DFT results

With r2SCAN+rVV10, we obtain for barium thioaluminate (BaAl2S4) (Cccm) (at 300 K) a phonon thermal conductivity of 4.9 W/(m K), an isotopically pure lattice thermal conductivity of 5.0 W/(m K), a lattice thermal conductivity at a grain size of 100 nm of 3.5 W/(m K), a phonon thermal diffusivity of 3.5 mm²/s, a constant-volume heat capacity of 1.42 MJ/(m³ K) and a heat-capacity-weighted anharmonic linewidth (% of frequency) of 1.4.